We ran PBEsol on NbSiC$_2$ in P3m1, #156 (uniaxial strain ∥ [11$\bar{2}$0]: +2%, transverse dimensions constant) and found that its calculated band gap is 0.0 eV.

We ran r2SCAN+rVV10 on Ag$_3$Rb$_2$CsSb$_2$ in R3m, #160 and found that its calculated band gap is 1.5 eV.